DFT results

TlInSe (space group C2/m) by r2SCAN meta-GGA → unit-cell volume (Z = 4) 365.6 Å³
Si3Ge (space group P-4m2) by r2SCAN meta-GGA → cell volume 82.97 Å³, number of formula units Z 1
NaFeO6Cl (space group P312) by r2SCAN meta-GGA → unit-cell volume 97.52 Å³, number of atoms in the cell 9
Cu2Mn(PO4)2 (space group P1) by r2SCAN+U → conventional cell volume 147.7 Å³, number of atoms in the cell 13
InAlPBi (space group P2221) by mBEEF → unit cell volume (Z = 2) 227.2 Å³
La2Ti2O7 (space group C2/m) by PBEsol+U → volume of the unit cell (22 atoms) 365.6 Å³
MgCo3O4 (space group P3m1) by BLYP (remark: not the ground state) → cell volume (Z = 1) 98.72 Å³
ilmenite-type zinc metastannate by MACE-MPA-0 (machine-learned potential) → unit cell volume (hexagonal axes) 356.7 Å³, number of atoms in the cell 30, volume per atom 11.89 Å³
silver bromide (space group P63/mmc) by r2SCAN meta-GGA → unit cell volume 97.60 Å³, number of formula units Z 2, volume per atom 24.40 Å³
Nb5Mo4Co (space group P4/mmm) by PET-OMat-S (machine-learned potential) → unit-cell volume (10 atoms) 165.0 Å³, volume per atom 16.50 Å³
Rb2SrSnTe4 (space group I-42m) by SevenNet-0 (machine-learned potential) → volume of the conventional unit cell (Z = 2) 644.3 Å³
gallium nitride (space group P63/mmc) by PBE+D2 → volume of the unit cell 59.93 Å³, number of atoms in the cell 4, volume per atom 14.98 Å³
V2O3F3 (space group P1) by r2SCAN+U → cell volume 296.6 Å³, number of formula units Z 3
Ga2NP (space group P3m1) by GGA-PBE → unit cell volume 64.51 Å³, number of atoms in the cell 4, volume per atom 16.13 Å³
InGe2As (space group I-42d) by r2SCAN meta-GGA → unit-cell volume 417.1 Å³, number of atoms in the cell 16
Mg2GeO4 (space group Fd-3m) by DFT-LDA → volume of the conventional unit cell 546.4 Å³, number of formula units Z 8
GaClF2 (space group C2/m) by r2SCAN+rVV10 → conventional cell volume 256.0 Å³, number of atoms in the cell 16, volume per atom 16.00 Å³
silver gallium oxide (space group P3m1) by DFT-LDA → volume of the unit cell (4 atoms) 50.54 Å³
La2TiCo16 (space group R3m) by r2SCAN meta-GGA → cell volume (hexagonal axes) 762.7 Å³, number of formula units Z 3
BaSrScFeO6 (space group F-43m) by r2SCAN+rVV10 (remark: not the ground state) → unit cell volume (Z = 4) 488.7 Å³
Ba2Au2Zn (space group Immm) by GGA-PBEsol → volume of the conventional unit cell 282.8 Å³, number of formula units Z 2
Pt9Al2Sn (space group P-3m1) by HSE06 hybrid DFT → unit-cell volume 181.5 Å³, number of atoms in the cell 12
Mo3Al (space group Pm-3m) by EAM (force field) → unit-cell volume 69.71 Å³, number of atoms in the cell 4
Mg3Ga2P4 (space group R-3m) by r2SCAN meta-GGA → unit-cell volume (hexagonal axes, 27 atoms) 552.7 Å³